DFT (r2SCAN) gives Sr3P6O6N8 in P-3 a static dielectric constant of 11.9. DFT (r2SCAN) predicts that AuAlSe2O8 in C2/m has a static dielectric constant of 5.7. DFT (r2SCAN) gives SrCa5S6 in C2/m a static dielectric constant of 11.0. DFT (r2SCAN) gives Ag5MgSbO6 in P-31c a static dielectric constant of 12.0. r2SCAN and r2SCAN+rVV10 gives Mg3Si4O10(O2) in Cc a static dielectric constant of 6.0. DFT (PBEsol) predicts that TlHF2 in R-3m has a static dielectric constant of 12.3. DFT (r2SCAN) predicts that LaBS3 in Pna21 has a static dielectric constant of 14.2. DFT (r2SCAN) gives MgTiIrAl in F-43m a static dielectric constant of 36.4. HSEsol gives CdAlSiAs3 in Cc a static dielectric constant of 11.6. DFT (r2SCAN) gives double perovskite La2MgPtO6 a static dielectric constant of 18.9. r2SCAN+U and HSE06 predicts that KV(HPO3)2 in Cmc21 has a static dielectric constant of 6.7. r2SCAN and HSE06 predicts that 6H-perovskite Ba3ZnRu2O9 has a static dielectric constant of 21.3. DFT (r2SCAN) predicts that β-zinc tetraborate has a static dielectric constant of 7.9. DFT (r2SCAN) predicts that ZrSnTe4 in I-4 (on the lattice of TiSnTe4) (remark: doubtful) has a static dielectric constant of 15.4. r2SCAN and r2SCAN+rVV10 gives Rb2PtAs2 in Cmcm a static dielectric constant of 11.4. DFT (PBEsol) predicts that Si3GeN4O2 in P1 has a static dielectric constant of 6.6.